Simulation summary

When trigonal MoSiC2 [P3m1] is calculated with GGA-PBEsol, the conventional cell volume is 90.83 Å³, the number of atoms in the cell is 8 and the volume per atom is 11.35 Å³. We ran GGA-PBEsol on orthorhombic MgZn3O4 [Imm2] and found that its conventional cell volume is 180.5 Å³ and its number of formula units Z is 2. We ran GGA-PBE on thiospinel magnesium thiochromite and found that its conventional cell volume (Z = 8) is 1062 Å³ and its volume per atom is 18.96 Å³. We ran r2SCAN meta-GGA on orthorhombic Y3Co6Sn5 [Immm] and found that its conventional cell volume is 521.1 Å³ and its number of atoms in the cell is 28. When orthorhombic LaLuZr2O7 [Imma] is calculated with MACE-MPA-0 (machine-learned potential), the conventional cell volume (Z = 4) is 609.6 Å³. We ran GGA-PBEsol on monoclinic Hg2Mg2SSe3 [Cm] and found that its conventional cell volume is 426.8 Å³ and its number of formula units Z is 2. We ran PBE+D3(BJ) on Li [Fm-3m] and found that its conventional cell volume is 73.31 Å³ and its number of atoms in the cell is 4. We ran DFT-LDA on orthorhombic Sn4Ge3Si3 [Imm2] and found that its conventional cell volume is 504.0 Å³, its number of formula units Z is 2 and its volume per atom is 25.20 Å³.